Ti3CuZn12 (space group P4/mmm, No. 123) / r2SCAN meta-GGA / distance to the convex hull: 13 meV per atom / atomization energy per atom: 2.41 eV/atom / N(EF): 0.43 per eV per atom / unrenormalised electronic heat capacity coefficient: 16.2 mJ/(mol K²) / crystal density: 7.24 g/cm³
SrAg2ZnSn (space group Imm2, No. 44) / r2SCAN meta-GGA / distance to the convex hull: 73 meV per atom / atomization energy per atom: 2.75 eV/atom / N(EF): 0.30 per eV per atom / unrenormalised electronic heat capacity coefficient: 3.55 mJ/(mol K²) / crystal density: 6.91 g/cm³ / ΔHf (incl. SOC): -0.299 eV/atom
Y2Mn4Co3C3 (space group C2/c) / r2SCAN meta-GGA / distance to the convex hull: 190 meV per atom / atomization energy per atom: 4.98 eV/atom / N(EF): 0.39 per eV per atom / unrenormalised electronic heat capacity coefficient: 10.9 mJ/(mol K²) / crystal density: 6.78 g/cm³
YNi2B (space group P6_222, No. 180) / r2SCAN meta-GGA / distance to the convex hull: 13 meV per atom / atomization energy per atom: 5.41 eV/atom / N(EF): 0.28 per eV per atom / unrenormalised electronic heat capacity coefficient: 2.64 mJ/(mol K²) / crystal density: 6.73 g/cm³
Sr2Ni9Ga (space group Cmmm) / r2SCAN meta-GGA / distance to the convex hull: 51 meV per atom / atomization energy per atom: 4.10 eV/atom / N(EF): 0.75 per eV per atom / unrenormalised electronic heat capacity coefficient: 21.1 mJ/(mol K²) / crystal density: 7.43 g/cm³
Zr2Cu3Ga4 (space group Cmce, No. 64) / r2SCAN meta-GGA / distance to the convex hull: 7 meV per atom / atomization energy per atom: 4.26 eV/atom / N(EF): 0.32 per eV per atom / unrenormalised electronic heat capacity coefficient: 6.75 mJ/(mol K²) / crystal density: 7.81 g/cm³
La3CoAl3Si2 (space group P-62m, No. 189) / r2SCAN meta-GGA / distance to the convex hull: 97 meV per atom / atomization energy per atom: 4.65 eV/atom / N(EF): 0.31 per eV per atom / unrenormalised electronic heat capacity coefficient: 6.57 mJ/(mol K²) / crystal density: 5.20 g/cm³
Ca2SnBi4 (space group I4/mmm, No. 139) / r2SCAN+rVV10 / distance to the convex hull: 81 meV per atom / atomization energy per atom: 3.05 eV/atom / N(EF): 0.45 per eV per atom / unrenormalised electronic heat capacity coefficient: 7.35 mJ/(mol K²) / crystal density: 7.75 g/cm³ / ΔHf (incl. SOC): -0.461 eV/atom
AgAuZn (space group P6_3/mmc, No. 194) / r2SCAN meta-GGA / distance to the convex hull: 0.0 meV per atom / atomization energy per atom: 2.76 eV/atom / N(EF): 0.27 per eV per atom / unrenormalised electronic heat capacity coefficient: 1.89 mJ/(mol K²) / crystal density: 12.53 g/cm³ / ΔHf (incl. SOC): -0.171 eV/atom
ScAg2Si2 (space group I4/mmm) / r2SCAN meta-GGA / distance to the convex hull: 100 meV per atom / atomization energy per atom: 4.07 eV/atom / N(EF): 0.24 per eV per atom / unrenormalised electronic heat capacity coefficient: 2.80 mJ/(mol K²) / crystal density: 6.04 g/cm³
Mn2Fe4Ge2C (space group Fmmm, No. 69) / r2SCAN meta-GGA / distance to the convex hull: 135 meV per atom / atomization energy per atom: 4.47 eV/atom / N(EF): 0.40 per eV per atom / unrenormalised electronic heat capacity coefficient: 8.46 mJ/(mol K²) / crystal density: 7.48 g/cm³
Y3Rh4Ge13 (space group Pm-3n, No. 223) / r2SCAN meta-GGA / distance to the convex hull: 75 meV per atom / atomization energy per atom: 4.75 eV/atom / N(EF): 0.27 per eV per atom / unrenormalised electronic heat capacity coefficient: 13.0 mJ/(mol K²) / crystal density: 7.48 g/cm³
La2Ge (space group Pnma, No. 62) / r2SCAN meta-GGA / distance to the convex hull: 34 meV per atom / atomization energy per atom: 4.65 eV/atom / N(EF): 0.67 per eV per atom / unrenormalised electronic heat capacity coefficient: 4.74 mJ/(mol K²) / crystal density: 6.15 g/cm³
Pd (space group Im-3m, No. 229) / r2SCAN meta-GGA / distance to the convex hull: 54 meV per atom / atomization energy per atom: 4.05 eV/atom / N(EF): 1.23 per eV per atom / unrenormalised electronic heat capacity coefficient: 2.91 mJ/(mol K²) / crystal density: 11.75 g/cm³; vs lab value: Pd (Fm-3m): Sommerfeld coefficient 9.42 mJ/(mol K²) (low-temperature calorimetry), density 12 g/cm³ (near STP); Pd (fcc, Fm-3m): cohesive energy 376 kJ/mol
MgPd4Ag4 (space group I4/mmm, No. 139) / r2SCAN meta-GGA / distance to the convex hull: 55 meV per atom / atomization energy per atom: 3.48 eV/atom / N(EF): 0.30 per eV per atom / unrenormalised electronic heat capacity coefficient: 6.39 mJ/(mol K²) / crystal density: 10.15 g/cm³
CaIr3Si2 (space group P6/mmm, No. 191) / r2SCAN meta-GGA / distance to the convex hull: 62 meV per atom / atomization energy per atom: 6.31 eV/atom / N(EF): 0.32 per eV per atom / unrenormalised electronic heat capacity coefficient: 4.56 mJ/(mol K²) / crystal density: 11.44 g/cm³ / ΔHf (incl. SOC): -0.825 eV/atom
Rb2InSb2 (space group C2/m, No. 12) / r2SCAN+rVV10 / distance to the convex hull: 45 meV per atom / atomization energy per atom: 2.47 eV/atom / N(EF): 0.28 per eV per atom / unrenormalised electronic heat capacity coefficient: 3.35 mJ/(mol K²) / crystal density: 4.71 g/cm³ / ΔHf (incl. SOC): -0.492 eV/atom
FeTaTe5 (space group Cmcm, No. 63) / r2SCAN+rVV10 / distance to the convex hull: 30 meV per atom / atomization energy per atom: 3.90 eV/atom / N(EF): 0.36 per eV per atom / unrenormalised electronic heat capacity coefficient: 5.88 mJ/(mol K²) / crystal density: 7.69 g/cm³ / ΔHf (incl. SOC): -0.210 eV/atom
Sn4Se5S (space group C2/m, No. 12) / r2SCAN+rVV10 / distance to the convex hull: 75 meV per atom / atomization energy per atom: 3.44 eV/atom / N(EF): 0.28 per eV per atom / unrenormalised electronic heat capacity coefficient: 6.7 mJ/(mol K²) / crystal density: 5.62 g/cm³ / ΔHf (incl. SOC): -0.388 eV/atom
Mg2Cu3Ge (space group R-3m, No. 166) / r2SCAN meta-GGA / distance to the convex hull: 33 meV per atom / atomization energy per atom: 3.34 eV/atom / N(EF): 0.25 per eV per atom / unrenormalised electronic heat capacity coefficient: 3.48 mJ/(mol K²) / crystal density: 5.94 g/cm³
BaOsH9 (space group P6_3/mmc, No. 194) / r2SCAN meta-GGA / distance to the convex hull: 143 meV per atom / atomization energy per atom: 3.04 eV/atom / N(EF): 0.10 per eV per atom / unrenormalised electronic heat capacity coefficient: 2.8 mJ/(mol K²) / crystal density: 5.07 g/cm³ / ΔHf (incl. SOC): -0.201 eV/atom
WCrB2 (space group I4_1md, No. 109) / r2SCAN meta-GGA / distance to the convex hull: 4 meV per atom / atomization energy per atom: 6.36 eV/atom / N(EF): 0.46 per eV per atom / unrenormalised electronic heat capacity coefficient: 4.32 mJ/(mol K²) / crystal density: 11.32 g/cm³ / ΔHf (incl. SOC): -0.389 eV/atom
Sr3Mg2Sb4 (space group C2/m) / r2SCAN+rVV10 / distance to the convex hull: 27 meV per atom / atomization energy per atom: 3.30 eV/atom / N(EF): 0.11 per eV per atom / unrenormalised electronic heat capacity coefficient: 2.25 mJ/(mol K²) / crystal density: 4.65 g/cm³ / ΔHf (incl. SOC): -1.008 eV/atom
YCo2Sb2 (space group I4/mmm, No. 139) / r2SCAN meta-GGA / distance to the convex hull: 239 meV per atom / atomization energy per atom: 4.09 eV/atom / N(EF): 0.37 per eV per atom / unrenormalised electronic heat capacity coefficient: 4.30 mJ/(mol K²) / crystal density: 7.76 g/cm³ / ΔHf (incl. SOC): -0.356 eV/atom
La2Au4Zn3Ge (space group P-4m2, No. 115) / r2SCAN meta-GGA / distance to the convex hull: 56 meV per atom / atomization energy per atom: 3.61 eV/atom / N(EF): 0.56 per eV per atom / unrenormalised electronic heat capacity coefficient: 13.3 mJ/(mol K²) / crystal density: 10.7 g/cm³ / ΔHf (incl. SOC): -0.646 eV/atom
ScMg2Pt9 (space group P4/mmm, No. 123) / r2SCAN meta-GGA / distance to the convex hull: 1 meV per atom / atomization energy per atom: 5.67 eV/atom / N(EF): 0.81 per eV per atom / unrenormalised electronic heat capacity coefficient: 22.8 mJ/(mol K²) / crystal density: 16.68 g/cm³ / ΔHf (incl. SOC): -0.759 eV/atom
Ba2MgPt2Sn3 (space group Cm) / r2SCAN meta-GGA / distance to the convex hull: 44 meV per atom / atomization energy per atom: 4.17 eV/atom / N(EF): 0.39 per eV per atom / unrenormalised electronic heat capacity coefficient: 7.28 mJ/(mol K²) / crystal density: 8.00 g/cm³ / ΔHf (incl. SOC): -0.790 eV/atom
Ba2MgSbO6 (space group Fm-3m, No. 225) / r2SCAN meta-GGA / distance to the convex hull: 42 meV per atom / atomization energy per atom: 5.01 eV/atom / N(EF): 0.52 per eV per atom / unrenormalised electronic heat capacity coefficient: 12.3 mJ/(mol K²) / crystal density: 6.24 g/cm³ / ΔHf (incl. SOC): -2.465 eV/atom
La2Rh5C3 (space group P4/mbm, No. 127) / r2SCAN meta-GGA / distance to the convex hull: 0.0 meV per atom / atomization energy per atom: 6.24 eV/atom / N(EF): 0.59 per eV per atom / unrenormalised electronic heat capacity coefficient: 13.9 mJ/(mol K²) / crystal density: 8.64 g/cm³
Cs3Ce3MnS8 (space group R-3m, No. 166) / r2SCAN+rVV10 / distance to the convex hull: 72 meV per atom / atomization energy per atom: 4.71 eV/atom / N(EF): 0.93 per eV per atom / unrenormalised electronic heat capacity coefficient: 32.7 mJ/(mol K²) / crystal density: 4.07 g/cm³
Ni6CuSn (space group P-6m2, No. 187) / r2SCAN meta-GGA / distance to the convex hull: 76 meV per atom / atomization energy per atom: 4.38 eV/atom / N(EF): 0.98 per eV per atom / unrenormalised electronic heat capacity coefficient: 18.40 mJ/(mol K²) / crystal density: 9.46 g/cm³ / ΔHf (incl. SOC): 0.009 eV/atom
Y5Sc4Ir4 (space group I4/m, No. 87) / r2SCAN meta-GGA / distance to the convex hull: 70 meV per atom / atomization energy per atom: 5.73 eV/atom / N(EF): 1.07 per eV per atom / unrenormalised electronic heat capacity coefficient: 32.6 mJ/(mol K²) / crystal density: 7.84 g/cm³ / ΔHf (incl. SOC): -0.708 eV/atom